Simulation summary

compound & space group & method & remark & result \\
\hline
monoclinic Mg$_{2}$Cd$_{2}$Hg$_{2}$Te$_{3}$S$_{3}$ & C2, No. 5 & PET-MAD-S 1.6 (machine-learned potential) & - & unit cell volume 704.2 Å³; number of atoms in the cell 24; volume per atom 29.34 Å³ \\
Se & Pnnm & r2SCAN+D3(BJ) & - & unit cell volume (24 atoms) 737.1 Å³ \\
hexagonal La$_{2}$PtAs$_{2}$ & P6$_{3}$/mmc, No. 194 & PBEsol & - & unit cell volume (10 atoms) 245.7 Å³ \\
AuS & C2/m & LDA & doubtful: it relaxed to a cell whose proportions differ from the given one's by over 8% & unit cell volume (8 atoms) 151.9 Å³; volume per atom 18.99 Å³ \\